We ran r2SCAN+U on MgMnGeO4 in Pnma and found that its volume is 12 Å³ per atom.
We ran MACE-MPA-0 (machine-learned potential) on MoNbCSi in R3m (at 3 GPa) and found that its volume is 13 Å³ per atom.
We ran optB88-vdW on Sn₂CoFeLa₆ in I4mm, no. 107 and found that its density of states within about 0.2 eV of the Fermi level is 0.685 states/eV per atom.
When HfSc₂MgN₄ in P2/m, no. 10 is calculated with r2SCAN meta-GGA, the bulk modulus is 213 GPa.
We ran HSE06 hybrid DFT on Hg₂WO₄ (mercurous tungstate) in C2/c, no. 15 and found that its volume is 17 Å³ per atom.
When V₂TiC₃ in C2/m, no. 12 is calculated with r2SCAN meta-GGA, the nearest neighbours (V–C) is 2.08 Å and the nearest neighbours (Ti–C) is 2.12 Å.
When AuAg₄Ba₇ in Cm, no. 8 is calculated with r2SCAN meta-GGA, the volume is 43 Å³ per atom.
When PrCoSi in P4/nmm is calculated with r2SCAN+rVV10, the rms displacement at 298 K (Pr, c) is 0.081 Å, the rms displacement at 298 K (Pr, perpendicular to c) is 0.074 Å, the rms displacement at 298 K (Co, c) is 0.088 Å, the rms displacement at 298 K (Co, perpendicular to c) is 0.068 Å, the rms displacement at 298 K (Si, c) is 0.093 Å and the rms displacement at 298 K (Si, perpendicular to c) is 0.071 Å.
When Bi₃Sr₆I₂Br in C2/m, no. 12 is calculated with DFT (PBEsol) (remark: doubtful), the static dielectric constant is 16.
We ran r2SCAN meta-GGA on AlLaSi in I4₁md, no. 109 and found that its colour CIELAB (L*) is 73, its colour CIELAB (a*) is 4, its colour CIELAB (b*) is 1 and its colour CIELAB (C*) is 4.
We ran DD-RSH-CAM on zirconium-site platinum (Pt_Zr) in monoclinic zirconium dioxide in P2₁/c, no. 14 and found that its transition level above valence band (+1/0) is 1.67 eV, its transition level below conduction band (+1/0) is 4.61 eV, its transition level above valence band (0/-2) is 3.38 eV, its transition level below conduction band (0/-2) is 2.90 eV, its transition level above valence band (-2/-4) is 5.21 eV and its transition level below conduction band (-2/-4) is 1.06 eV.
When sulfur-site nitrogen (N_S) in Ga₂S₃ (gallium(III) sulfide) in Imm2, no. 44 (Wyckoff 4d, x = 0, y = 0.33, z = 0.24) is calculated with HSE06 hybrid DFT (remark: further charges may be stable), the transition level above valence band (0/-1) is 0.43 eV and the transition level below conduction band (0/-1) is 2.15 eV.
We ran r2SCAN+rVV10 on AuRhCl4 in C2/c and found that its electrons per atom (filled shells, Au 5d) is 9.6, its band centre from the valence band top (filled shells, Au 5d) is -1.72 eV, its electrons per atom (filled shells, Rh 4d) is 7.6, its band centre from the valence band top (filled shells, Rh 4d) is -2.14 eV, its electrons per atom (filled shells, Cl 3p) is 5.3 and its band centre from the valence band top (filled shells, Cl 3p) is -3.15 eV.
When astrakhanite-type Na₂Cd(SO₄)₂·4H₂O is calculated with r2SCAN meta-GGA, the shear modulus is 18.3 GPa, the Young's modulus is 46.8 GPa, the Poisson ratio is 0.28, the density is 2.72 g/cm³, the hydrostatic bulk modulus is 35.1 GPa and the universal anisotropy index is 0.25.
We ran r2SCAN with HSE06 band edges on a bismuth monovacancy (V_Bi) in BiLuO₃ in C2/c, no. 15 (remark: further charges may be stable) and found that its transition level above valence band (+1/-1) is 1.04 eV, its transition level below conduction band (+1/-1) is 3.06 eV, its transition level above valence band (-1/-2) is 1.13 eV, its transition level below conduction band (-1/-2) is 2.97 eV, its transition level above valence band (-2/-3) is 1.24 eV and its transition level below conduction band (-2/-3) is 2.86 eV.
When BaLa₂IrO₈ in P2/m, no. 10 is calculated with r2SCAN meta-GGA, the quadrupole coupling size (La) is 36.7 MHz and the highest NQR line (La) is 7.61 MHz.
We ran r2SCAN meta-GGA on Al₂Ga₂Co₃ in R3̄m, no. 166 and found that its resistivity times mean free path along worst axis is 29.6 ×10⁻¹⁶ Ω m².
We ran WC on Ga₂Ru₃Mn in P3̄m1, no. 164 (remark: doubtful: it includes the strain energy of another functional's geometry) and found that its formation energy is -0.2 eV per atom.
When Al₄CoGd₂Ge₂ in I4/mmm, no. 139 is calculated with r2SCAN meta-GGA, the calculated band gap is 0.0 eV.
We ran r2SCAN meta-GGA on Sc4AsS3 in I4/mmm and found that its spread of the superconducting gap over the Fermi surface in r2SCAN, with any correction for spin-orbit coupling is 77 %, its London penetration depth without defects in r2SCAN, with any correction for spin-orbit coupling is 45 nm, its coherence length without defects is 373 nm, its product of λ and the phonons' mean square energy in r2SCAN, with any correction for spin-orbit coupling is 256 meV² and its logarithmic mean energy of the phonons that couple in r2SCAN, with any correction for spin-orbit coupling is 19.9 meV.
We ran r2SCAN meta-GGA on CoCu₇Sr₄Ba₄O₂₄ in Cm, no. 8 and found that its mean Bader charge (Ba) is 1.59 e, its mean Bader charge (Sr) is 1.64 e, its mean Bader charge (Cu) is 1.41 e, its mean Bader charge (Co) is 1.75 e and its mean Bader charge (O) is -1.02 e.
We ran r2SCAN+U on CrMnCoO₄ in P4₁22, no. 91 (calculated at 600 K) and found that its cubic forces at classical thermal displacements percent of harmonic is 22, its four phonon percent of heat carrying phonons scattering is 5 and its tunnelling percent of conductivity is 11.
When a TaSbAs(101̄) slab in C2/m, no. 12 is calculated with r2SCAN meta-GGA, the surface energy is 0.6 J/m².
We ran r2SCAN+U on NiCeLi₂O₄ in I4̄m2, no. 119 and found that its volume is 11 Å³ per atom.
When Ti₃Sr₂O₈ in Pmmn, no. 59 is calculated with r2SCAN meta-GGA, the volume is 12 Å³ per atom.
We ran r2SCAN with HSE06 band edges on beryllium-site lithium (Li_Be) in barylite-1O (Be₂BaSi₂O₇) and found that its transition level above valence band (0/-1) is 1.84 eV and its transition level below conduction band (0/-1) is 5.80 eV.
We ran DFT (PBEsol) on IrCa₂H₅ in I4mm, no. 107 and found that its lowest optical phonon at the zone centre (negative if imaginary) is 151.9 cm⁻¹.
When a crystalline TaTl gate electrode on HfO₂, with 2 interfacial O atoms per nm² is calculated with r2SCAN meta-GGA (remark: a learned potential made the glass; this method failed its lab check), the effective work function is 3.967 eV.
We ran r2SCAN+rVV10 on Tc₂AmO₈ in P3̄m1, no. 164 and found that its sizes of spin moments (with spin-orbit coupling, Am) is 5.37 μB, its sizes of spin moments (with spin-orbit coupling, Tc) is 0.19 μB and its net spin moment (with spin-orbit coupling) is 6.82 μB per formula unit.
We ran r2SCAN+rVV10 on amorphous Si₀.₅₆Al₀.₂₂Zr₀.₂₂O₁.₃₂₈N₀.₃₇₅ (remark: a learned potential made the glass) and found that its density is 3.39 g/cm³.
When RbV₃O₁₂Se₂ in P6₃, no. 173 is calculated with r2SCAN meta-GGA, the bulk over shear modulus is 1.82, the longitudinal sound speed is 4.27 km/s, the transverse sound speed is 2.41 km/s, the mean sound speed is 2.68 km/s, the Debye temperature is 331 K and the minimum lattice thermal conductivity is 0.87 W/(m K).
When LaGaF6 in Fm-3m is calculated with r2SCAN meta-GGA, the energy above hull is 82 meV/atom, the cohesive energy is 5.13 eV/atom and the density is 3.57 g/cm³.